- Fe2CoB in Pnma: r²SCAN cell volume (16 atoms) 155.8 Å³
- monoclinic Ti2CrNaO6 in Cm: r2SCAN+U volume of the unit cell (Z = 2) 257.2 Å³
- Pd5SiP in P4/mmm: GGA-PBEsol volume of the conventional unit cell (7 atoms) 99.75 Å³, volume per atom 14.25 Å³
- trigonal Cu23O12 in P-3m1: r²SCAN unit-cell volume (35 atoms) 450.8 Å³
- orthorhombic BaSi2O2N2 in Cmc21: r²SCAN unit cell volume 371.6 Å³, number of formula units Z 4
- hexagonal CuEuAs in P-62m: GGA-PBEsol unit-cell volume (9 atoms) 172.2 Å³
- orthorhombic ScCrF5 in Immm: MACE-MPA-0 (machine-learned potential) cell volume V (14 atoms) 213.6 Å³
- L12 PbPd3: r²SCAN unit cell volume 67.48 Å³, number of atoms in the cell 4
- orthorhombic Ba5Sb2O10 in Cmc21: r²SCAN volume of the conventional unit cell 1166 Å³, number of atoms in the cell 68
- tetragonal Zr2N in P42/mnm: PET-OMAD-S (machine-learned potential) conventional cell volume 94.01 Å³, number of atoms in the cell 6
- tetragonal MoSi in P4/nmm: r²SCAN volume of the conventional unit cell (Z = 2) 55.68 Å³
- rhombohedral Mo4Nb2V in R3m: HSE conventional cell volume (hexagonal axes, Z = 3) 340.3 Å³
- tetragonal InZrHf2 in P4/mmm: AM05 conventional cell volume (4 atoms) 86.52 Å³
- rhombohedral ScZnCuTl2Te4 in R3m: r²SCAN unit cell volume (hexagonal axes, Z = 3) 810.3 Å³, volume per atom 30.01 Å³
- Fe2Co2PdPtNi2 in R3m: GGA-PBE cell volume V (hexagonal axes, Z = 3) 302.5 Å³, volume per atom 12.60 Å³
- hexagonal Sc4C2SbAs in P-6m2: r²SCAN conventional cell volume 137.5 Å³, number of atoms in the cell 8
- tetragonal Rh2SrAs2 in I4/mmm: AM05 volume of the unit cell (10 atoms) 193.2 Å³, volume per atom 19.32 Å³
- trigonal Co3Ti4Nb2 in P-3m1: GGA-PBEsol cell volume 125.4 Å³, number of atoms in the cell 9, volume per atom 13.94 Å³
- LaNiSi2 in R-3m: optB86b-vdW unit cell volume (hexagonal axes) 217.9 Å³, number of atoms in the cell 12, volume per atom 18.16 Å³
- monoclinic BiTlP2Se6 in P21/c: r2SCAN+rVV10 cell volume 1069 Å³, number of formula units Z 4
- Sn2SSe in P4/mmm: PET-OMat-S (machine-learned potential) unit-cell volume 105.5 Å³, number of formula units Z 1, volume per atom 26.38 Å³
- orthorhombic Ba3KO2 in Pmmn: r²SCAN unit cell volume 567.0 Å³, number of atoms in the cell 12, volume per atom 47.25 Å³
- orthorhombic Ru3MnY2Si4 in C222: r²SCAN cell volume V 329.8 Å³, number of formula units Z 2
- Ta3Ru2Ir5Cu10 in P4/mmm: GGA-PBE volume of the conventional unit cell 273.2 Å³, number of atoms in the cell 20
- rhombohedral TcSn2La12SrO24 in R-3: HSEsol cell volume (hexagonal axes, Z = 3) 2021 Å³
- hexagonal Mg4Sc5 in P63/mcm: r²SCAN conventional cell volume (18 atoms) 429.3 Å³
- monoclinic ordered LiSrSc0.5Al0.5N2 in P21: r²SCAN volume of the unit cell (20 atoms) 275.2 Å³
- orthorhombic PdB in Cmcm: PET-OMat-S (machine-learned potential) (remark: doubtful: it relaxed to a cell whose proportions differ from the given one's by over 8%) unit-cell volume (8 atoms) 86.10 Å³
- 6H-zinc(II) sulfide: HSE unit cell volume (12 atoms) 239.6 Å³
- Rb3Th2Cl9 in R-3c: r2SCAN+rVV10 volume of the conventional unit cell (hexagonal axes) 2550 Å³, number of formula units Z 6, volume per atom 30.36 Å³
- NiAl2 in P-3m1: SevenNet-0 (machine-learned potential) cell volume V 41.42 Å³, number of formula units Z 1, volume per atom 13.81 Å³
- Mn3B7O13I in F-43c: r2SCAN+U conventional cell volume 1870 Å³, number of atoms in the cell 192